{"formula": "Zr2SSe2Te", "sg": "Cm", "case": "-1.5% uniaxial strain along [010]", "xc": "rVV10", "lowest optical phonon at the zone centre (negative if imaginary) [cm⁻¹]": 61.43}
{"formula": "Ni₂CuTi₅", "sg": "Imm2", "xc": "PBEsol", "lowest optical phonon at the zone centre (negative if imaginary) [cm⁻¹]": 71.91}
{"formula": "ZrB₁₂", "sg": "Fm3̄m", "case": "+1.2% biaxial strain in the (111) plane", "xc": "CHGNet 0.3.0 (machine-learned potential)", "lowest optical phonon at the zone centre (negative if imaginary) [cm⁻¹]": -71.31}
{"formula": "Cu₂ZnGeTe₃S", "sg": "Cm", "xc": "PBEsol", "lowest optical phonon at the zone centre (negative if imaginary) [cm⁻¹]": 54.93}
{"formula": "Mo₄GeSi₇", "sg": "Pmm2", "xc": "PBEsol", "lowest optical phonon at the zone centre (negative if imaginary) [cm⁻¹]": 168.0, "electron-phonon coupling constant λ": 0.098, "electrons' mean free path at 300 K [nm]": 32.78}
{"formula": "CuBSSe", "sg": "Cc", "xc": "PBE0", "lowest optical phonon at the zone centre (negative if imaginary) [cm⁻¹]": 85.44}
{"formula": "HfPtSSe₃", "sg": "P3m1", "case": "+3% biaxial strain in the (0001) plane", "xc": "HSE06+D3", "lowest optical phonon at the zone centre (negative if imaginary) [cm⁻¹]": 20.38}
{"formula": "SrGa₄O₇", "sg": "C2/c", "case": "-0.75% uniaxial strain along [010]", "xc": "PBEsol", "lowest optical phonon at the zone centre (negative if imaginary) [cm⁻¹]": 71.03, "mean electronic relative permittivity": 3.383, "long-wavelength refractive index (mean over directions)": 1.839}